First-principles data

compound, space group, theory, result
Al2 Mg2 S2 Se3, "P-3m1, trigonal", r2SCAN+rVV10, root-mean-square displacement of magnesium along the c axis at 298 K 0.114 Å; rms vibrational amplitude of magnesium in a direction perpendicular to c at 298 K 0.107 Å; root-mean-square displacement of aluminum along the c axis at 298 K 0.104 Å; rms vibrational amplitude of aluminum in a direction perpendicular to c at 298 K 0.098 Å; root-mean-square displacement of selenium along the c axis at 298 K 0.102 Å; rms vibrational amplitude of selenium in a direction perpendicular to c at 298 K 0.094 Å
Al5 N3 O3, "Pmm2, orthorhombic", DFT (r2SCAN), "RMS atomic displacement (Al, a axis, 298 K) 0.060 Å; RMS atomic displacement (Al, b axis, 298 K) 0.062 Å; root-mean-square displacement of aluminum along the c axis at 298 K 0.064 Å; RMS atomic displacement (O, a axis, 298 K) 0.079 Å; RMS atomic displacement (O, b axis, 298 K) 0.070 Å; root-mean-square displacement of oxygen along the c axis at 298 K 0.076 Å"
Al3 Er3 Ge2 Ni1, "P-62m, hexagonal", DFT (r2SCAN), root-mean-square displacement of germanium along the c axis at 298 K 0.067 Å; rms vibrational amplitude of germanium in a direction perpendicular to c at 298 K 0.076 Å
chromium tetrafluoride (CrF4), "C2/c, monoclinic", r2SCAN+U+rVV10, "RMS atomic displacement (Cr, a axis, 298 K) 0.094 Å; RMS atomic displacement (Cr, b axis, 298 K) 0.097 Å; root-mean-square displacement of chromium along the c axis at 298 K 0.076 Å; RMS atomic displacement (F, a axis, 298 K) 0.123 Å; RMS atomic displacement (F, b axis, 298 K) 0.122 Å; root-mean-square displacement of fluorine along the c axis at 298 K 0.113 Å"